Crystal & Space group & Method & Result \\
\hline
tetragonal CsRb2AsO4 & I-42m & r²SCAN & unit cell volume (Z = 2) 353.0 Å³ \\
rhombohedral Sc3Zr2N4 (scandium zirconium nitride) & R-3m & r²SCAN & unit cell volume (hexagonal axes) 355.6 Å³; number of formula units Z 3; volume per atom 13.17 Å³ \\